First-principles data

- C18H10N4 (C2/c): r²SCAN+rVV10 NN C–H separation 1.08 angstrom, NN C–N separation 1.15 angstrom, minimum C–C interatomic distance 1.39 angstrom
- amorphous Zr63Hf37 oxide: r²SCAN+rVV10 (remark: a learned potential made the glass) high-frequency dielectric constant 4.64, ε(0) 22.8
- calcite-type magnesium carbonate, electrons as charge carriers: r²SCAN + spin-orbit coupling thermoelectric power (TEP) at 900 K with doping of 1e+18 per cubic centimetre -727 μV K⁻¹, thermoelectric power (TEP) at 900 K with doping of 1e+19 per cubic centimetre -528 μV K⁻¹, thermoelectric power (TEP) at 900 K with doping of 1e+20 per cubic centimetre -332 μV K⁻¹, thermoelectric power (TEP) at 900 K with doping of 1e+21 per cubic centimetre -151 μV K⁻¹
- Sc4Rh2Zn (R-3m): r2SCAN g(EF) 0.69 per eV per atom
- Li2CaGdF8 (I-4): r2SCAN net magnetization 0.5 Bohr magnetons per atom
- MgZnSi2Sb3P (P1), -0.8% uniaxial strain along [001]: PBEsol mean atomic volume 26 A^3/atom
- MoO3 (P63/m), interstitial Mo: r²SCAN with HSE06 band edges (remark: further charges may be stable) transition level ε(+5/+6) measured from the VBM 1.19 eV, transition level ε(+5/+6) measured down from the CBM 3.13 eV, transition level ε(+3/+5) measured from the VBM 2.09 eV, transition level ε(+3/+5) measured down from the CBM 2.23 eV, transition level ε(+1/+3) measured from the VBM 2.24 eV, transition level ε(+1/+3) measured down from the CBM 2.08 eV
- TlAgSnF6 (P312): r2SCAN electron mass m* in the basal (ab) plane 0.66 m₀, c-axis electron effective mass 0.77 m₀
- LaCrIrO6 (P-31c), at 300 K: r²SCAN+U phononic part of the thermal conductivity for heat flow along the crystallographic a axis 4.7 W/(m K), κ_lat (b axis) 4.7 W/(m K), κ_lat (c axis) 4.1 W/(m K)
- La2PdN (Cmcm): r2SCAN mean atomic volume 22 A^3/atom
- (SiO2)0.56(MgO)0.44 glass: r²SCAN+rVV10 (remark: a learned potential made the glass) minimum thermal conductivity at 300 K (Cahill-Pohl model) 1.2 W/(m K), high-temperature limit of the Cahill-Pohl minimum thermal conductivity 1.5 W/(m K), vL 6.59 km/s, shear-wave velocity VS 3.66 km/s
- Mg2Ge2P3As (C2): r2SCAN (remark: doubtful) electron effective mass 0.40 m₀
- Ca2BeGe2O7 (P-421m): r²SCAN shifted to the HSE06 gap RI at 589 nm (polarization ⊥ c) 1.74, c-axis refractive index at 589 nm 1.78
- Ag2TlPO4 (I-42m), on the lattice of Na2TlPO4: HSEsol calculated energy gap 3.2 eV
- Mo2RuPtSi2 (P21/c), 2 + 2 superlattice: SOGGA density of electronic states g(E) within roughly 0.4 eV on either side of the Fermi level 0.743 states/eV per atom
- Nb3Zn3N (Fd-3m), Nb_Zn + Zn_Nb antisite pair, charge: 0: r2SCAN formation energy of a close antisite pair 3.02 eV
- C20H12N4S2Se2 (P21/c): r²SCAN+rVV10 principal component of the electric field gradient at the selenium site 46.3 ×10²¹ V/m², asymmetry parameter of the electric field gradient at Se 0.61, principal component of the electric field gradient at the sulfur site 16.4 ×10²¹ V/m², asymmetry parameter of the electric field gradient at S 0.60, size of the S NMR quadrupolar coupling CQ 27.5 MHz, highest pure quadrupole resonance frequency of sulfur 14.5 MHz
- BaAl2Se4 (Cccm), at 600 K: r²SCAN+rVV10 lattice thermal conductivity 1.3 W/(m K), isotope-pure lattice thermal conductivity (LTC) 1.3 W/(m K), polycrystalline lattice thermal conductivity (100 nm grain size) 1.1 W/(m K), lattice component of thermal diffusivity 0.94 mm²/s, volumetric specific heat at constant volume 1.42 MJ/(m³ K), specific-heat-weighted anharmonic phonon linewidth in percent of frequency 3.2
- TeSe5 (C2): r²SCAN and r²SCAN+rVV10 (remark: signs depend on the cell's orientation) r22 (ionic) -6.95 pm/V, r61 (ionic) 1.44 pm/V, r12 (ionic) 0.77 pm/V, r63 (ionic) 1.30 pm/V, r32 (ionic) -1.04 pm/V, r43 (ionic) -0.85 pm/V
- β-(Al0.125Ga0.875)2O3–β-(Al0.375Ga0.625)2O3 heterointerface, coherently strained to (001)-oriented β-(Al0.125Ga0.875)2O3: a dielectric-dependent hybrid + spin-orbit coupling barrier height for electrons going from β-(Al0.125Ga0.875)2O3 to β-(Al0.375Ga0.625)2O3 0.448 eV, calculated band gap Eg of β-(Al0.125Ga0.875)2O3 5.297 eV, calculated band gap Eg of β-(Al0.375Ga0.625)2O3 5.806 eV
- AuTe2Se (C2/m): r²SCAN+rVV10 mean Bader atomic volume of gold 22.4 Å3, mean Bader atomic volume of tellurium 26.1 Å3, mean Bader atomic volume of selenium 26.4 Å3
- Zr2IrGa3 (P63/mmc): r2SCAN net magnetization 0.2 Bohr magnetons per atom
- Im-3m Nb(110) on R-3m Bi2GeTe4(0001): r²SCAN+rVV10 shortest interatomic distance across the interface 2.73 angstrom, interfacial dipole 0.168 eV
- Ca2FeN3 (C2/c), double counting: following, bands: pbesol, kelvin: 600: PBEsol+DMFT at 600 K, paramagnetic gap in the paramagnetic DMFT spectral function 0.0 eV, DMFT persistent local moment 1.06 Bohr magnetons, instantaneous local moment (DFT+DMFT) 2.01 Bohr magnetons
- CaSiCl6 (Fm-3m): LDA electron effective mass 0.42 m₀
- Zn(OH)F (Pnma): r²SCAN + spin-orbit coupling r2SCAN band gap with spin-orbit coupling 3.40 eV [experiment: Zn(OH)F (Pna21): optical gap 3.25 eV (298 K, indirect transition assumed in Tauc analysis, UV-Vis Tauc plot)]
- Zn7S5SeTe (R3m): PET-MAD-S 1.6 (machine-learned potential) mean atomic volume 21 A^3/atom
- BaCa2VF8 (P2/m): r²SCAN+U 46 component of the elastic stiffness tensor in Voigt notation -1.4 GPa
- BaSr6Ca8 (R-3): r2SCAN size of the Sr NMR quadrupolar coupling CQ 5.89 MHz, highest pure quadrupole resonance frequency of strontium 0.979 MHz
- KAgFeCl5 (C2/c): HSE06 calculated minimum direct energy gap 1.81 eV
- RbCd(CO3)F (P-6m2), mobile holes (h⁺): r²SCAN + spin-orbit coupling (remark: The holes are so heavy that they may hop rather than move in bands, which the calculation assumes) (S²σ/τ)_max at T = 300 K 14 ×10¹⁰ W/(m K² s), (S²σ/τ)_max at T = 600 K 24 ×10¹⁰ W/(m K² s), (S²σ/τ)_max at T = 900 K 24 ×10¹⁰ W/(m K² s)
- SrRu2As2 (I4/mmm): r2SCAN reflectance at 450 nm 44 %, reflectance at 550 nm 44 %, reflectance at 633 nm 42 %, reflectance at 650 nm 43 %